{"compound": "Fm-3m Au(100) on R-3m CuAlO2(01-12)", "method": "r2SCAN+rVV10 with HSE06 band edges", "remark": "this method failed a lab check: a barrier's change between two metals on one substrate", "n-type SBH [eV]": 2.00, "p-type SBH [eV]": 1.50}
{"compound": "K3ScSb2S6", "space_group": "C2/m", "method": "r2SCAN+rVV10", "E_f [eV/atom]": -1.2}
{"compound": "ordered SrSe0.5S0.5", "space_group": "R-3m, no. 166", "method": "AMSET without the carriers' screening of phonons (r2SCAN's bands fitted to HSE06's, with spin-orbit coupling)", "hole mobility at 600 K (AMSET) [cm2/V·s]": 4, "maximum p-type power factor at 600 K from AMSET [μW/(cm K²)]": 3.1, "p-type Seebeck coefficient S (10¹⁹ cm⁻³, 600 K, AMSET) [uV/K]": 395, "dimensionless figure of merit at 600 K, optimized over hole concentration, for an assumed phonon thermal conductivity": 0.16, "μh (AMSET, 600 K, second-best axis) [cm2/V·s]": 5, "inverse hole lifetime due to polar phonons in the impurity-free crystal at 600 K [per ps]": 437.5}
{"compound": "hexagonal CrSi2", "method": "PBEsol", "total magnetic moment per atom [Bohr magnetons per atom]": 0.0}